Computed values

Ta5WC6 in Cmmm
functional: DFT (PBE)
unit cell volume: 265.7 Å³
number of formula units Z: 2
volume per atom: 11.07 Å³

tetragonal CuIn3Y in I4mm
functional: WC
unit cell volume (Z = 2): 222.8 Å³

rhombohedral C3Ca2Li2O9 in R32
functional: r2SCAN meta-GGA
unit cell volume (hexagonal axes, Z = 3): 560.6 Å³

tetragonal GeSe2 in P41212
functional: r²SCAN-L
unit cell volume: 334.9 Å³
number of formula units Z: 4

monoclinic Nb2RuTe4 in C2/m
functional: r2SCAN meta-GGA
unit cell volume (Z = 2): 323.8 Å³

trigonal MgPbSeTe in P3m1
functional: PET-OMat-S (machine-learned potential)
unit cell volume: 150.3 Å³
number of atoms in the cell: 4

Zr5Sb4 in P63/mcm
functional: r2SCAN meta-GGA
unit cell volume (Z = 2): 400.5 Å³

tetragonal Pt8Ta in I4/mmm
functional: r2SCAN meta-GGA
unit cell volume (18 atoms): 278.3 Å³

Sc3AlO in Pm-3m
functional: DFT-LDA
unit cell volume: 79.38 Å³
number of formula units Z: 1

rhombohedral AlBiO3
functional: r2SCAN meta-GGA
unit cell volume (hexagonal axes): 333.9 Å³
number of atoms in the cell: 30

hexagonal CuKS in P63/mmc
functional: HSE06 hybrid DFT
unit cell volume: 131.9 Å³
number of formula units Z: 2

trigonal Na3P4RbTh2 in P-3m1
functional: r²SCAN+rVV10
unit cell volume (20 atoms): 563.6 Å³